formula	space group	system	theory	remark	result
Sr2CuGaO3S	P4/nmm	Cu vacancy	HSE06	-	transition level ε(-/0) measured from the VBM 0.10 eV; transition level ε(-/0) measured down from the CBM 1.96 eV
CdI2-type hafnium disulfide	-	N_S center	HSE06	-	transition level ε(-/0) measured from the VBM 0.03 eV; transition level ε(-/0) measured down from the CBM 1.83 eV
Sr2Sn	Pnma, no. 62	La_Sr center, site 4c at 0.15 0.25 0.57	r²SCAN with HSE06 band edges	-	transition level ε(0/+) measured from the VBM 0.58 eV; transition level ε(0/+) measured down from the CBM 0.01 eV
HfS3	Cmcm	S vacancy, site 8g at 0.2 0.91 0.25	DD-RSH-CAM	-	transition level ε(2-/0) measured from the VBM 2.02 eV; transition level ε(2-/0) measured down from the CBM 0.08 eV
ν-samarium borate	-	Ge_B center, site 2i at 0.02 0.79 0.24	HSE06	4f levels left out	transition level ε(-/+) measured from the VBM 3.41 eV; transition level ε(-/+) measured down from the CBM 3.56 eV
Mg3TeSe2	Cc, no. 9	Te_i center	DD-RSH-CAM	-	transition level ε(0/2+) measured from the VBM 1.43 eV; transition level ε(0/2+) measured down from the CBM 2.61 eV; transition level ε(2-/0) measured from the VBM 3.37 eV; transition level ε(2-/0) measured down from the CBM 0.67 eV
ScInS3	Cmc21, no. 36	Sn_In center	HSE06	-	transition level ε(-/+) measured from the VBM 1.74 eV; transition level ε(-/+) measured down from the CBM 0.93 eV
La2O3 glass	-	Au_La center, mean over sites	r2SCAN	the same calculation in HSE06 failed its lab check; a learned potential made the glass	transition level ε(0/+) measured from the VBM 0.14 eV; transition level ε(-/0) measured from the VBM 1.42 eV; transition level ε(2-/-) measured from the VBM 0.60 eV; transition level ε(2-/0) measured from the VBM 1.01 eV